First-principles data

We ran r2SCAN on Eu1 La1 Ru4 Si4 in P4/mmm, #123 and found that its La-5d N(E_F) per eV per La atom is 0.52, its La-4f N(E_F) per eV per La atom is 0.067, its Eu-5d N(E_F) per eV per Eu atom is 0.47, its Eu-4f N(E_F) per eV per Eu atom is 2.03, its Ru-4d N(E_F) per eV per Ru atom is 0.51 and its Si-3p N(E_F) per eV per Si atom is 0.21.
We ran r2SCAN on La2 Ru12 Si7 in P-6, #174 and found that its La-5d N(E_F) per eV per La atom is 0.49, its La-4f N(E_F) per eV per La atom is 0.10, its Ru-4d N(E_F) per eV per Ru atom is 1.20 and its Si-3p N(E_F) per eV per Si atom is 0.18.
We ran r2SCAN on Au2 Cu2 Pd3 in C2/m, #12 and found that its Pd-4d N(E_F) per eV per Pd atom is 0.43, its Cu-3d N(E_F) per eV per Cu atom is 0.095 and its Au-5d N(E_F) per eV per Au atom is 0.096.
When Co1 Yb3 in Pnma, #62 is calculated with r2SCAN, the Yb-5d N(E_F) per eV per Yb atom is 0.44, the Yb-4f N(E_F) per eV per Yb atom is 1.20 and the Co-3d N(E_F) per eV per Co atom is 0.89.